DFT results

Compound	Symmetry	System	Theory	Remark	Result
Sr2Fe3Sb(PO4)6	R3	-	r²SCAN+U	-	average Bader charge of Sr 1.73 e; average Bader charge of Fe 2.09 e; average Bader charge of Sb 3.22 e; average Bader charge of P 3.89 e; average Bader charge of O -1.51 e
Li3Sn	Fm-3m	at 3 GPa	DFT-r2SCAN	-	V/N 16.3 Å³/atom
RbBiO2	C2/c	-	DFT-r2SCAN	-	Bi NQCC (absolute value) 659 MHz; maximum bismuth nuclear quadrupole resonance (NQR) frequency 102 MHz; electric field gradient Vzz at O 8.00 ×10²¹ V/m²; quadrupole asymmetry parameter for oxygen 0.41; O NQCC (absolute value) 4.95 MHz; maximum oxygen nuclear quadrupole resonance (NQR) frequency 1.44 MHz
Ba3Sn2Sb4	C2/m	-	r²SCAN+rVV10	-	solar energy absorption of an opaque layer 57 %; fraction of daylight transmitted by a 10-nm-thick film 27 %; width of the hyperbolic frequency range 0.00 eV; mean ε2 over 800–2500 nm (interband only, no Drude term) 12
Zn4InSe5	R3m	-	DFT-HSE06	-	magnitude of the largest In magnetic moment within atomic spheres 0.19 μ_B; magnitude of the largest Se magnetic moment within atomic spheres 0.15 μ_B
RbKHF	R3m	-	r²SCAN shifted to the HSE06 gap	-	direct absorption edge (α = 1 μm⁻¹) 5.31 eV; theoretical excess of the optical onset over the energy gap 0.79 eV; direct absorption edge (α = 10 μm⁻¹) 5.50 eV; direct absorption coefficient at 589 nm 0.00 per μm; ideal solar cell efficiency for a 0.5 μm thick absorber with direct absorption only 0.0 %
HfMnB4	Pbam	double counting: fixed, bands: r2scan, kelvin: 300	r²SCAN+DMFT at 300 K with a fixed double counting	-	magnetic-ion character at the poorer band edge in DMFT, set to 0 if gapless or if a wide band determines the gap 0.00 %
diamond-cubic Ge	-	Bi_Ge-H_i complex	DFT-r2SCAN	-	Eb (Bi_Ge^+ + H_i^- -> (Bi_Ge–H_i)^0, positive if bound) 1.06 eV
YMoC2	P6_3/mmc	-	DFT-HSE06	-	electronic DOS in a window of about ±0.2 eV centered on the Fermi energy 0.346 states/eV per atom; Voigt–Reuss–Hill shear modulus 130.1 GPa; VRH-averaged elastic modulus E 330.1 GPa; C11 420.5 GPa; C12 143.6 GPa; C13 144.7 GPa
MgCoNiIn	F-43m	-	DFT-r2SCAN	-	shear modulus μ 63.0 GPa; Young's modulus of elasticity 158 GPa; Poisson ratio (ν) 0.26; theoretical density 7.31 g/cm³; bulk modulus −V(∂P/∂V) 108 GPa; AU 1.2
Ca2Pt6Ge	C2/m	-	DFT-r2SCAN	-	calcium 3d density of states at the Fermi energy per eV per calcium atom 0.11; platinum 5d density of states at the Fermi energy per eV per platinum atom 0.30; germanium 4s density of states at the Fermi energy per eV per germanium atom 0.037; germanium 4p density of states at the Fermi energy per eV per germanium atom 0.25
FeW15B8	Imm2	-	DFT-HSE06	-	electronic DOS in a window of about ±0.4 eV centered on the Fermi energy 0.377 states/eV per atom; spin polarization P close to the Fermi level -2.63 %; max. atomic spin moment ms 3.040 μ_B
Hf24Si15Sb	Imm2	-	DFT-r2SCAN	-	magnetization M 0.00 Bohr magnetons per atom
cubic CsAu(110) covered by cubic Cs2GeF6(110)	-	-	r²SCAN+rVV10 with HSE06 band edges	-	hole barrier from the film into the substrate -6.55 eV; electron barrier from the substrate into the film 1.17 eV
a-SiNH (atomic ratio Si:N:H = 84:8:8, 2.337 g/cm3)	-	-	r²SCAN+rVV10	a learned potential made the glass; this method failed its lab check; its conductivities tend to be low	Allen-Feldman thermal conductivity at 600 K 0.782 W m-1 K-1
Ga(NH3)F3	Aem2	-	r²SCAN+rVV10 shifted to the HSE06 gap	-	direct absorption edge (α = 1 μm⁻¹) 7.89 eV; theoretical excess of the optical onset over the energy gap 0.21 eV; direct absorption edge (α = 10 μm⁻¹) 8.55 eV; direct absorption coefficient at 589 nm 0.00 per μm; ideal solar cell efficiency for a 0.5 μm thick absorber with direct absorption only 0.0 %